Computed values

formula; space group; system; functional; remark; result
Mg2PtAg; Cmmm, orthorhombic; -; TM; -; volume 16.3 Å³/atom
TmNiO3; Pnma; double counting: fixed, bands: r2scan, kelvin: 600; r²SCAN+DMFT at 600 K with a fixed double counting; 4f levels left out; magnetic ions' share of the states at the poorer edge of the gap by DMFT, taken as 0 if there is no gap or a wide band sets it 13 %
HgZn4Se3Te2; Imm2, orthorhombic; -; r2SCAN meta-GGA; -; formation energy -0.61 eV/atom
Hf3ZrO8; I-42m; -; r²SCAN shifted to the HSE06 gap; -; "onset of direct absorption at 1 per μm 6.24 eV; calculated onset above band gap 0.08 eV; onset of direct absorption at 10 per μm 6.40 eV; direct absorption at 589 nm 0.00 per μm; efficiency of an ideal solar cell 0.5 μm thick by direct absorption 0.0 %"
YBi2ScO8; C2/c, monoclinic; (22-1) face; r2SCAN meta-GGA; -; "surface semilocal ionisation energy 7.58 eV; surface semilocal electron affinity 6.18 eV"
Ba2LaTaO6; R-3; Mg substituting for Ta, 1 in 4; DFT (PBEsol); -; "net spin moment of the cell 3 μB; largest spin moment on one atom 0.372 μB"
CdP2; Pna21, orthorhombic; Si at the P position, 4a site, fractional coordinates 0.12, 0.44, 0.35, growth limit where the defect forms most readily; r²SCAN with HSE06 band edges; -; formation energy with Fermi level in mid gap 1.17 eV
Ba5In2O2; Amm2, orthorhombic; non-spin-polarized; r²SCAN+rVV10; -; formation energy -1.42 eV/atom
RhAu8; I4/mmm; -; r²SCAN-L; doubtful: it includes the strain energy of another functional's geometry; formation energy 0.06 eV/atom
MnCo2Ga8; Cmmm, orthorhombic; isolated Pd impurity; r2SCAN meta-GGA; it replaces Co; "heat of solution at saturation 0.51 eV; change of volume 10.2 Å³ per solute atom"
TiAu8; I4/mmm; -; r2SCAN meta-GGA; -; volume 17.4 Å³/atom
C12H20N14Ni; P-1, triclinic; -; r²SCAN+rVV10; -; "hole mass (at 4° from [101]) 2.1 m_e; hole mass (at 15° from [10−1]) 12 m_e; hole mass (at 11° from the normal to the ac plane) 36 m_e"